Simulation summary

Calculations on tetragonal NiCu (space group I4₁/amd, #141) with DFT-PBE yield a cell volume of 90.36 Å³ and a number of formula units Z of 4.
Calculations on tetragonal Na₂ZnSiTe₄ (space group I4̄, #82) with DFT-HSE06 yield a conventional cell volume (16 atoms) of 532.0 Å³ and a volume per atom of 33.25 Å³.
With r²SCAN+rVV10, we obtain for monoclinic GeTeS (space group C2/c, #15) a volume of the conventional unit cell of 728.9 Å³ and a number of formula units Z of 8.
Calculations on hexagonal Pt₆SnGeSi (space group P6̄, #174) with MACE-MPA-0 (machine-learned potential) yield a cell volume V (Z = 1) of 145.4 Å³.
Calculations on monoclinic Ag₂MnS₃ (space group Cc, #9) with DFT-r2SCAN yield a cell volume of 519.4 Å³, a number of atoms in the cell of 24 and a volume per atom of 21.64 Å³.
With DFT-HSE06, we obtain for Pb2HgSeTe2 (space group P1) a volume of the conventional unit cell (Z = 1) of 197.7 Å³.
With DFT-r2SCAN, we obtain for monoclinic K₁₅In₇Ir₈O₃₀ (space group C2/m, #12) a unit cell volume of 1633 Å³, a number of atoms in the cell of 120 and a volume per atom of 13.61 Å³.
Calculations on Cs2TlAsBr6 (space group Fm-3m) with r²SCAN+rVV10 yield a unit-cell volume of 1467 Å³, a number of formula units Z of 4 and a volume per atom of 36.67 Å³.
With optPBE-vdW, we obtain for 3R-LaCuO₂ a unit cell volume (hexagonal axes, Z = 3) of 222.2 Å³ and a volume per atom of 18.52 Å³.
Calculations on powellite (CaMoO₄) with DFT-r2SCAN yield a unit cell volume (24 atoms) of 312.4 Å³ and a volume per atom of 13.02 Å³.
Calculations on orthorhombic TiVO₄ (space group Pca2₁, #29) with r²SCAN+U yield a cell volume of 218.2 Å³, a number of atoms in the cell of 24 and a volume per atom of 9.090 Å³.
With DFT-r2SCAN, we obtain for tetragonal ScNi₄Cu₂ (space group I4/mmm, #139) a unit cell volume of 170.5 Å³ and a number of atoms in the cell of 14.